| Compound | Symmetry | Method | Remark | Result |
|---|---|---|---|---|
| Au7Fe | Fm-3m, #225 | BEEF-vdW | not the ground state | cell volume (Z = 4) 579.3 Å³ |
| Cr2HfS8Zr2 | C2/m, #12 | DFT-LDA | - | volume of the unit cell (Z = 2) 474.0 Å³; volume per atom 18.23 Å³ |